DFT results

According to r2SCAN meta-GGA, tetragonal NiLaP2 (I-4m2) has a volume of 18 Å³/atom.
At the r2SCAN+rVV10 level, the (20-1) surface of monoclinic PtTa2Se7 (C2/m) (Se (out of TaSe) termination above a half-occupied layer of Se, Ta, Se, a half-occupied layer of Se, Pt, Se, Se, Ta (out of TaSe) and Se) shows a tensile surface stress averaged over directions of 0.4 N/m.
At the GGA-PBEsol level, a gallium substitutional on germanium (site 1 of 3) in orthorhombic Ni3PdSr2Ge4 (C222) (1 out of 12) shows a density of states within about 0.4 eV of the Fermi level of 0.602 states/eV per atom.
At the r2SCAN meta-GGA level, monoclinic MgSr5 (C2/m) shows a log moment slope with log volume of -0.13 and a hydrostatic bulk modulus of 13.4 GPa.
At the r2SCAN+rVV10 level, tetragonal AlInMgSe4 (I-4) (at a temperature of 600 K) shows a frequency below which heat is carried (50%) of 33 cm-1 and a frequency below which heat is carried (90%) of 66 cm-1.
According to HSE06 hybrid DFT, monoclinic Ni8PtPdCo2 (C2/m) (remark: doubtful) has a volume of 12 Å³/atom.
At the r2SCAN+rVV10 level, triclinic PtRb2Ge2 (P-1) shows a formation energy of -0.3 eV/atom.
At the r2SCAN meta-GGA level, tetragonal Bi2AuPt7Sb2 (I4/mmm) shows an electrons per atom (filled shells, Bi 6p) of 3.0, a band centre from the Fermi level (filled shells, Bi 6p) of -3.51 eV, an electrons per atom (filled shells, Sb 5s) of 1.7, a band centre from the Fermi level (filled shells, Sb 5s) of -9.94 eV, an electrons per atom (filled shells, Sb 5p) of 3.1 and a band centre from the Fermi level (filled shells, Sb 5p) of -4.09 eV.
According to MACE-MPA-0 (machine-learned potential), Ni4PdAg3 (Fmmm) has a volume of 14 Å³/atom.
According to r2SCAN meta-GGA, triclinic TcSc23Se24S24 (P1) (remark: the magnetic order is undecided) has a largest atomic moment of 1.43 μB, a magnetisation of 0.02 T and a lead of parallel spins over the best other order of 0.0 meV per magnetic atom.
At the r2SCAN meta-GGA level, tetragonal InZnTi6 (P4/mmm) shows a largest spin moment within a sphere of 0.68 μB and a best other order less best altermagnet of -41 meV per magnetic atom.
At the r2SCAN+rVV10 level, rhombohedral Y8CAs3Te4 (R-3m) shows a nearest neighbours (Y–C) of 2.62 Å, a nearest neighbours (Y–As) of 2.82 Å and a nearest neighbours (Y–Te) of 3.08 Å.
At the r2SCAN+U level, orthorhombic dicalcium ferrite (Ca2Fe2O5) (Pbam) (remark: has imaginary modes) shows a most imaginary phonon frequency of -82 cm-1 and a highest phonon frequency of 718 cm-1.
According to rVV10, trigonal Sn3SSe5 (P3m1) (same cell size and shape as Pt3SSe5) has a density of states within about 0.2 eV of the Fermi level of 0.258 states/eV per atom.
According to optB88-vdW, monoclinic GaAgP2Se4S2 (C2) has a bulk modulus of 29 GPa.
According to r2SCAN+D3(BJ), a sheet of SbTeCl (P3m1) (1 layer) has a cleavage energy of 0.3 J/m2.
At the r2SCAN meta-GGA level, trigonal Ga2Pt2ZrSr (P-3m1) shows a plasma frequency of 4.05 eV, a rms Fermi velocity of 4.51 ×10⁵ m/s, a resistivity times mean free path of 15.2 ×10⁻¹⁶ Ω m², a lowest plasma frequency of 3.03 eV, a highest plasma frequency of 4.47 eV and a resistivity times mean free path along best axis of 13.3 ×10⁻¹⁶ Ω m².
According to r2SCAN+rVV10, orthorhombic NpH2Br6 (Pnnm) has a sizes of spin moments (with spin-orbit coupling, Np) of 2.79 μB.
At the GGA-PBEsol level, orthorhombic PdNiV4 (Cmmm) (+3% (001) biaxial strain) shows a lowest optical phonon at the zone centre (negative if imaginary) of 63.00 cm⁻¹.
At the r2SCAN+rVV10 level, P63mc CdSe(10-10) on R-3 Zn2SiO4(21-31) shows a work of separation of 0.872 J/m², a shortest distance across of 2.17 Å and an interface dipole of -0.603 eV.
According to r2SCAN meta-GGA, Zn2InRuO6 (C2/c) has a distance to the next valence band of its spin of 0.01 eV.
According to r2SCAN+rVV10, orthorhombic CaCl2·2H2O (Pbcn) has a highest phonon frequency of 3660 cm-1, a highest longitudinal phonon frequency at gamma of 3660 cm-1, a mean phonon frequency of 855 cm-1, a Debye temperature of the mean phonon frequency of 1640 K, a widest phonon gap of 1882 cm-1 and a zero point energy of 159.0 meV/atom.
At the r2SCAN+U level, monoclinic VP4O12 (C2/m) shows a mean Bader basin volume (V) of 6.8 Å³, a mean Bader basin volume (P) of 3.0 Å³ and a mean Bader basin volume (O) of 16.6 Å³.
At the vdW-DF-cx level, orthorhombic MoWTe4 (Pmma) shows a volume of 25 Å³/atom.
According to r2SCAN meta-GGA, hexagonal Zn3Rh2Ca (P6/mmm) has a resistivity times mean free path along worst axis of 37.5 ×10⁻¹⁶ Ω m².
At the HSE06 hybrid DFT level, F on Se's site in CdBeSe2 (Pna21) (site 4a at 0.11 0.15 0.6) shows a transition level above valence band (+1/-1) of 1.92 eV and a transition level below conduction band (+1/-1) of 0.89 eV.
At the r2SCAN meta-GGA level, orthorhombic Ni2Sc2Si3 (Cmcm) shows a formation energy of -0.8 eV/atom.
At the r2SCAN meta-GGA level, monoclinic Zn4AuAg (C2/m) shows a mean Bader charge (Ag) of -0.17 e, a mean Bader charge (Au) of -0.61 e and a mean Bader charge (Zn) of 0.19 e.
At the r2SCAN+SOC level, free holes in monoclinic Sr2SiSe2S2 (P21/m) shows a Seebeck coefficient at 900 K (doping 1e+18 per cm³) of 647 μV/K, a Seebeck coefficient at 900 K (doping 1e+19 per cm³) of 450 μV/K, a Seebeck coefficient at 900 K (doping 1e+20 per cm³) of 257 μV/K and a Seebeck coefficient at 900 K (doping 1e+21 per cm³) of 89 μV/K.
At the GGA-PBEsol level, tetragonal ZGP (ZnGeP2) (P-4m2) (under biaxial strain of +3% in the (001) plane, other dimensions fixed) shows an energy relative to the unstrained cell of 17.99 meV/atom and a mean in-plane stress, positive in tension of 4.960 GPa.
At the r2SCAN meta-GGA level, BaAu3Si (P4/nmm) shows a formation energy of -0.6 eV/atom.
According to G0W0+BSE, trigonal AlNaBaF6 (P312) (under 1.5 GPa) has a binding energy of the lowest direct exciton of 1.770 eV, an energy of the lowest bright exciton of 9.875 eV and a refractive index at 589 nm with excitons of 1.381.